Computed values

Q: What does r2SCAN+rVV10 give for Y3In3ZrSe8 (space group R-3m, #166)?
A: The B/G is 1.47, the longitudinal sound velocity vL is 3.70 km/s, the transverse acoustic velocity is 2.21 km/s, the average acoustic velocity is 2.45 km/s, the Debye characteristic temperature is 238 K and the minimal lattice thermal conductivity (k_min) is 0.48 W/m-K.

Q: What does r2SCAN give for La2Mg4NiPt (space group Amm2, #38) (remark: metallic, and in good metals electrons carry most of the heat)?
A: The B/G is 2.40, the longitudinal sound velocity vL is 4.00 km/s, the transverse acoustic velocity is 2.07 km/s, the average acoustic velocity is 2.32 km/s, the Debye characteristic temperature is 243 K and the minimal lattice thermal conductivity (k_min) is 0.56 W/m-K.

Task: estimate the r2SCAN result for La2YScS6 (space group P21/c).
Answer: B/G 2.22, longitudinal sound velocity vL 5.34 km/s, transverse acoustic velocity 2.83 km/s, average acoustic velocity 3.17 km/s, Debye characteristic temperature 326 K and minimal lattice thermal conductivity (k_min) 0.73 W/m-K

Q: What does r2SCAN give for CaAgPdF6 (space group C2/c, #15)?
A: The B/G is 3.21, the longitudinal sound velocity vL is 3.64 km/s, the transverse acoustic velocity is 1.71 km/s, the average acoustic velocity is 1.92 km/s, the Debye characteristic temperature is 232 K and the minimal lattice thermal conductivity (k_min) is 0.64 W/m-K.

Q: What does r2SCAN give for La2Cu7Al (space group P-4m2, #115) (remark: metallic, and in good metals electrons carry most of the heat)?
A: The B/G is 5.78, the longitudinal sound velocity vL is 3.98 km/s, the transverse acoustic velocity is 1.49 km/s, the average acoustic velocity is 1.69 km/s, the Debye characteristic temperature is 194 K and the minimal lattice thermal conductivity (k_min) is 0.58 W/m-K.

Task: estimate the r2SCAN result for Rh2GaSn (space group P4/mmm, #123) (remark: metallic, and in good metals electrons carry most of the heat).
Answer: B/G 3.68, longitudinal sound velocity vL 4.82 km/s, transverse acoustic velocity 2.15 km/s, average acoustic velocity 2.43 km/s, Debye characteristic temperature 292 K and minimal lattice thermal conductivity (k_min) 0.83 W/m-K

Q: What does r2SCAN give for InIrS (space group Pmn21)?
A: The B/G is 1.89, the longitudinal sound velocity vL is 4.41 km/s, the transverse acoustic velocity is 2.46 km/s, the average acoustic velocity is 2.74 km/s, the Debye characteristic temperature is 308 K and the minimal lattice thermal conductivity (k_min) is 0.74 W/m-K.

Task: estimate the r2SCAN result for GaCrV3Se8 (space group R3m, #160).
Answer: B/G 1.75, longitudinal sound velocity vL 4.44 km/s, transverse acoustic velocity 2.53 km/s, average acoustic velocity 2.81 km/s, Debye characteristic temperature 302 K and minimal lattice thermal conductivity (k_min) 0.69 W/m-K

Task: estimate the r2SCAN result for MoFeNi2 (space group I4/mmm, #139) (remark: metallic, and in good metals electrons carry most of the heat).
Answer: B/G 2.33, longitudinal sound velocity vL 6.01 km/s, transverse acoustic velocity 3.14 km/s, average acoustic velocity 3.51 km/s, Debye characteristic temperature 457 K and minimal lattice thermal conductivity (k_min) 1.3 W/m-K

Task: estimate the r2SCAN result for Sc3Mg3Pt2Au (space group P-62m, #189) (remark: metallic, and in good metals electrons carry most of the heat).
Answer: B/G 7.31, longitudinal sound velocity vL 3.89 km/s, transverse acoustic velocity 1.32 km/s, average acoustic velocity 1.50 km/s, Debye characteristic temperature 167 K and minimal lattice thermal conductivity (k_min) 0.51 W/m-K

Task: estimate the r2SCAN result for Sr3Ti2RuO9 (space group P-3m1, #164).
Answer: B/G 1.78, longitudinal sound velocity vL 7.75 km/s, transverse acoustic velocity 4.39 km/s, average acoustic velocity 4.89 km/s, Debye characteristic temperature 636 K and minimal lattice thermal conductivity (k_min) 1.8 W/m-K

Q: What does r2SCAN+rVV10 give for C3H4AgN3 (space group Pna2_1, #33)?
A: The B/G is 3.21, the longitudinal sound velocity vL is 3.89 km/s, the transverse acoustic velocity is 1.83 km/s, the average acoustic velocity is 2.06 km/s, the Debye characteristic temperature is 287 K and the minimal lattice thermal conductivity (k_min) is 0.92 W/m-K.